DFT results

[DFT (LDA)] Sr2Nb2O7 (Cmc21): total spin moment per formula unit = 0.00 μB
[DFT (r2SCAN)] LuFe2GeC (Cmcm): magnetic moment per formula unit = 0.00 μB
[r2SCAN+U] K4Ni3F12 (I41/amd): magnetic moment = 0.00 μB per formula unit
[DFT (r2SCAN)] LiCaAlF6 (P-31c): net magnetic moment per f.u. = 0.00 μ_B
[r2SCAN+D4] IrTeI (P-3): net moment per formula unit = 0.00 μB
[DFT-PBEsol] Mn2OSe (I-42d) (remark: not the ground state): total spin moment = 9.68 μB/formula unit
[DFT (r2SCAN)] Fe2RhIr (P4/mmm): magnetic moment = 0.00 μB/formula unit
[DFT-PBEsol] MnCrB4 (P6/mmm): magnetic moment = 2.36 μB/formula unit
[r2SCAN+rVV10] Cu2BeGeSe4 (I-4): magnetic moment = 0.00 μB/formula unit
[DFT-PBE] TaCo3B2 (R-3m): total magnetic moment = 0.00 μB/formula unit
[DFT (r2SCAN)] Zr5Ir3Au7 (I4mm): magnetic moment per formula unit = 0.00 μB
[DFT (LDA)] TiRhCoTl (F-43m) (remark: another spin order may be lower): net magnetic moment per f.u. = 0.88 μ_B
[r2SCAN+rVV10] Li2SeO4 (P21/c): magnetic moment per formula unit = 0.00 μB
[DFT (r2SCAN)] SrTl2Ga2 (I4/mmm): net magnetic moment = 0.00 μB/formula unit
[HSE12s] MnCoTiSi2 (I-4m2) (remark: another spin order may be lower): magnetic moment = 4.87 μB per formula unit
[DFT-PBEsol] Na2ScTiO4 (P2/m) (remark: another spin order may be lower): total spin moment = 0.94 μB/formula unit
[MS0] ZnFe7N2 (I4/mmm) (remark: another spin order may be lower): total magnetic moment per formula unit = 17.77 μB
[r2SCAN+rVV10] MgBr2·6H2O (C2/m): magnetic moment = 0.00 μB per formula unit
[optB88-vdW] WTi3N4 (Pmm2) (remark: another spin order may be lower): total magnetic moment = 1.65 μB per formula unit
[hybrid DFT (HSE06)] LiAg7Ta4Nb4O24 (I4mm): magnetic moment = 0.00 μB per formula unit
[DFT-PBE] Er2Yb3Mg4 (I4mm) (remark: 4f moments left out): total magnetic moment per formula unit = 0.00 μB
[DFT (r2SCAN)] Fe2Rh4SnPb (Cmmm) (remark: another spin order may be lower): total magnetic moment = 8.26 μB per formula unit
[DFT (r2SCAN)] LaWO4Cl (Pnma): net moment = 0.00 μB/formula unit
[HSE06+D3] PtO(NO3)2 (P21/c): magnetic moment = 0.00 μB per formula unit
[DFT-PBEsol] ZrCo4Ge2 (P42/mnm) (remark: the magnetic order is undecided): magnetic moment = 1.80 μB per formula unit
[HISS] Ni2Co3Pd (P-6m2) (remark: doubtful: the run may have ended in a false, metastable or unconverged electronic or spin state; another spin order may be lower): total spin moment per formula unit = 8.01 μB
[BLYP] CaFeGe2O6 (C2/c) (remark: other calculations of this phase find no net moment): total magnetic moment = 4.01 μB per formula unit
[DFT (r2SCAN)] ZnInGaSe4 (R3m): magnetic moment per formula unit = 0.00 μB
[DFT (r2SCAN)] Sc12Hf11WN24 (P-6m2): total spin moment = 0.00 μB/formula unit
[WC] LuCoMnO4 (R3m) (remark: another spin order may be lower): net magnetic moment = 6.88 μB/formula unit
[DFT (r2SCAN)] Ce7Y2Pt2Pa2O24 (Imm2): net magnetic moment = 0.00 μB/formula unit
[r2SCAN+rVV10] TaNi2Te2 (Pnma): net moment per formula unit = 0.00 μB